Computed values

compound; symmetry; system; theory; remark; result
HfZrTiMnAl3; P3m1; -; DFT-PBEsol; -; "density of states within about 0.4 eV of the Fermi level 0.763 states/eV per atom; spin polarisation near the Fermi level 15.45 %; shear modulus (Hill average) 76.99 GPa; Young's modulus (Hill average) 186.3 GPa; highest zone-centre vibration of the computed cell 497.0 cm⁻¹; largest spin moment on one atom 1.782 μB"
P63/m Si3N4(11-20) on P42/mnm MgF2(110); -; -; r2SCAN+rVV10; -; "work of separation 1.54 J/m²; shortest distance across 1.71 Å; interface dipole 0.580 eV"
Ti5SiSb3; P6_3/mcm; -; DFT (r2SCAN); -; "permittivity at 633 nm (ε1) 1.6; permittivity at 633 nm (ε2) 16"
CaPt2Ge; Cmcm; -; DFT (r2SCAN); -; "plasma frequency 4.56 eV; rms Fermi velocity 5.93 ×10⁵ m/s; resistivity times mean free path 15.3 ×10⁻¹⁶ Ω m²; lowest plasma frequency 2.70 eV; highest plasma frequency 5.78 eV; resistivity times mean free path along best axis 9.52 ×10⁻¹⁶ Ω m²"
Ca4As2Te; Fd-3m; -; r2SCAN+rVV10; without LO-TO splitting; top optical phonon 262 cm-1
Rh2ZnIn2; Immm; -; DFT (r2SCAN); -; resistivity times mean free path along worst axis 22.2 ×10⁻¹⁶ Ω m²
C20H16Br2CuN8O8; P-1; -; r2SCAN+rVV10; -; electron mass (at 9° from [101]) 48 m_e
InSi3C3N; Pm; -; DFT-PBEsol; -; volume 11.3 Å³/atom
MgTaCo2; P4/mmm; -; hybrid DFT (HSE06); doubtful; volume 15.1 Å³/atom
MnC6H2O4N2·2H2O; P-1; -; r2SCAN+rVV10 and HSE06; -; highest polar longitudinal frequency 3443 cm-1
InFeCl6; P-1; -; r2SCAN+rVV10; -; energy of formation -1.24 eV/atom
Mg2Al2S2Se3; P-3m1; -4.5% strain along [1-100], no Poisson relaxation; HSE06+D3; -; "mean distance to the nearest neighbour 2.343 Å; shortest distance from Al to its first shell of neighbours 2.151 Å; longest distance from Al to its first shell of neighbours 2.151 Å"
Rb2GeTeO6; R3; -; DFT (r2SCAN); -; "hole mass (in the ab plane) 5.8 m_e; hole mass (along c) 32 m_e"
KSmHP3O10; P-1; at 300 K; DFT (r2SCAN); -; "lattice thermal conductivity 1.3 W/(m K); isotopically pure lattice thermal conductivity 1.3 W/(m K); lattice thermal conductivity in 100 nm grains 1.1 W/(m K); lattice thermal diffusivity 0.66 mm²/s; isochoric heat capacity 1.97 MJ/(m³ K); heat capacity weighted anharmonic linewidth percent of frequency 3.3"
SrScPt2; P4/mmm; -; DFT (r2SCAN); -; "field gradient Vzz (Sr) -6.55 ×10²¹ V/m²; field gradient's asymmetry (Sr) 0.00; quadrupole coupling size (Sr) 48.3 MHz; highest NQR line (Sr) 8.05 MHz; field gradient Vzz (Sc) 1.71 ×10²¹ V/m²; field gradient's asymmetry (Sc) 0.00"
Cs2Tl2MnCl6; C2/m; -; r2SCAN+U+rVV10; -; "sizes of spin moments (with spin-orbit coupling, Mn) 4.52 μB; net spin moment (with spin-orbit coupling) 5.00 μB per formula unit"